DFT results

Crystal  Symmetry  Theory  Result
monoclinic Rb2Cd3SnAs4  Cm  r²SCAN+rVV10  unit cell volume (Z = 2) 576.2 Å³; volume per atom 28.81 Å³
trigonal ordered Ge0.5625Si0.4375  P3m1  MACE-MPA-0 (machine-learned potential)  unit cell volume (16 atoms) 352.9 Å³
monoclinic WMoS2Se2  Cm  MACE-MPA-0+D3(BJ) (machine-learned potential)  volume of the conventional unit cell 228.0 Å³; number of atoms in the cell 12
Zn5Te4Se  I-4  DFT-r2SCAN  unit cell volume 546.2 Å³; number of formula units Z 2
orthorhombic ScIn2Sn2  Cmmm  DFT-PBE  unit-cell volume (20 atoms) 507.8 Å³
orthorhombic Y3InSe2  Immm  r²SCAN+rVV10  cell volume 307.8 Å³; number of atoms in the cell 12; volume per atom 25.65 Å³
cubic Sc3TlN  Pm-3m  DFT-PBEsol  volume of the conventional unit cell (5 atoms) 86.35 Å³; volume per atom 17.27 Å³
MoRh2Zn  P4/mmm  DFT-r2SCAN  volume of the conventional unit cell 55.72 Å³; number of atoms in the cell 4
tetragonal ThPtGe3  I4mm  r²SCAN+rVV10  volume of the conventional unit cell 195.8 Å³; number of formula units Z 2; volume per atom 19.58 Å³
LiPF6  Fm-3m  r²SCAN+D4  unit cell volume (32 atoms) 376.2 Å³; volume per atom 11.76 Å³
monoclinic La6N4SO  C2/m  DFT-r2SCAN  volume of the unit cell 467.6 Å³; number of atoms in the cell 24
tetragonal LaFe2P2  I4/mmm  DFT-r2SCAN  volume of the unit cell (10 atoms) 169.0 Å³